Calculated properties

- orthorhombic ZnGeN2 (space group Pna21): the study of doping limits (r2SCAN, against HSE06's band edges) n-type doping limit below the CBM -0.014 eV, E_pin(p-type) − E_VBM 1.24 eV
- P2 Sr2 Zn1 (space group Cmc2_1): the study of doping limits (r2SCAN+rVV10, against HSE06's band edges) n-type doping limit below the CBM 0.168 eV, E_pin(p-type) − E_VBM -0.26 eV
- ordered ZnSiAs1.5P0.5 (space group C2): the study of doping limits (r2SCAN, against HSE06's band edges) n-type doping limit below the CBM 0.33 eV, E_pin(p-type) − E_VBM -0.28 eV, larger of the n-type and p-type doping limits 0.33 eV
- Ag1 Cu2 P1 S4 (space group Pmn2_1): the study of doping limits (r2SCAN, against HSE06's band edges) n-type doping limit below the CBM 1.469 eV